monoclinic Ba3Mn2V4O14F2 in C2/m, No. 12 was studied in r²SCAN+U shifted to the HSE06 gap, where its refractive index at 589 nm in a direction 35° from the a axis equals 1.97, its refractive index at 18° from [001] at a wavelength of 589 nm equals 2.01 and its real part of the refractive index for E ∥ b at 589 nm equals 2.09.